First-principles data

Sc6ZnIn5 (space group Cmmm) by r2SCAN -> average QTAIM atomic volume of Sc 13.6 Å3, average QTAIM atomic volume of Zn 24.9 Å3, average QTAIM atomic volume of In 30.7 Å3
CuAlTe2 (space group I-42d) by r2SCAN and r2SCAN+rVV10 (remark: signs depend on the cell's orientation) -> electronic contribution to the Pockels coefficient r41 -1.88 pm/V, electronic contribution to the Pockels coefficient r63 -1.87 pm/V
AgScP2S6 (space group P-31c) by r2SCAN+rVV10 -> u_rms of S along c at 298 K 0.128 Å, u_rms of S perpendicular to c at 298 K 0.111 Å
SrBaNb2O6 (space group P4/mmm) by r2SCAN -> calculated electronic band gap 0.00 eV
Gd3MgO (space group Pm-3m), (221) slab by r2SCAN -> surface energy γ 1.00 J/m2
K2CuHgF6 (space group I4/m) by r2SCAN+U -> K 3p orbital occupancy per atom 6.0, K 3p-band center vs. VBM (occupied states) -11.39 eV, Cu 3d orbital occupancy per atom 9.1, Cu 3d-band center vs. VBM (occupied states) -3.07 eV, Hg 5d orbital occupancy per atom 9.9, Hg 5d-band center vs. VBM (occupied states) -4.64 eV
LaNbSi (space group P4/nmm) by r2SCAN -> La 5d orbital occupancy per atom 2.2, occupied La 5d band center relative to the Fermi level -1.70 eV, La 4f orbital occupancy per atom 0.1, occupied La 4f band center relative to the Fermi level -1.24 eV, Nb 4d orbital occupancy per atom 4.2, occupied Nb 4d band center relative to the Fermi level -1.78 eV
VCrRh6 (space group P-6m2) by r2SCAN -> elastic constant C11 451 GPa, elastic constant C12 161 GPa, elastic constant C13 149 GPa, elastic constant C33 491 GPa, elastic constant C44 97.9 GPa
TiZnGa (space group P-6m2) by r2SCAN -> elastic constant C11 247 GPa, elastic constant C12 81.3 GPa, elastic constant C13 64.1 GPa, elastic constant C33 208 GPa, elastic constant C44 95.9 GPa
GaAl7N8 (space group Cm), Er_Ga center, in the growth environment that most promotes this defect by r2SCAN with HSE06 band edges -> E_f(q = +1, EF = E_VBM) 1.59 eV, E_f(q = 0, EF = E_VBM) 2.00 eV, E_f(q = -1, EF = E_VBM) 7.75 eV
melt-quenched amorphous HZO (Hf:Zr = 55:45) by r2SCAN (remark: a learned potential made the glass) -> static k value 20.394
tetragonal CdGeAs2(100) with a tetragonal MgSiAs2(001) overlayer, fit 3 by r2SCAN+rVV10 with HSE06 band edges (remark: not checked against measurements) -> barrier height for holes going from MgSiAs2 to CdGeAs2 -0.44 eV, barrier height for electrons going from CdGeAs2 to MgSiAs2 0.86 eV
ZnMnTi2O6 (space group R3), at 300 K by r2SCAN+U -> lattice thermal conductivity (κl) along [100] 5.9 W/m-K, phonon thermal conductivity along b 5.9 W/m-K, lattice thermal conductivity along the c axis 4.7 W/m-K
Cs2SrSnCl6 (space group Fm-3m) by r2SCAN+rVV10 -> average QTAIM atomic volume of Cs 43.1 Å3, average QTAIM atomic volume of Sr 17.8 Å3, average QTAIM atomic volume of Sn 20.8 Å3, average QTAIM atomic volume of Cl 36.9 Å3
Ga2Al4P5As (space group P3m1), -4.5% biaxial strain in the (0001) plane by PBEsol -> optical transition energy (median) 4.643 eV, E(ε) − E(0) 52.64 meV/atom, average in-plane normal stress (+ tensile, − compressive) -9.482 GPa
BaMn2(PO4)2 (space group R-3), temperature: 300 K by r2SCAN+U -> κ_lat 2.3 W/m-K, lattice thermal conductivity κl in the absence of isotopic disorder 2.3 W/m-K, phonon thermal conductivity for a grain size of 100 nm 1.9 W/m-K, lattice thermal diffusivity αL 1.0 mm²/s, isochoric heat capacity Cv 2.29 MJ/(m³ K), heat-capacity-weighted anharmonic linewidth (% of frequency) 2.7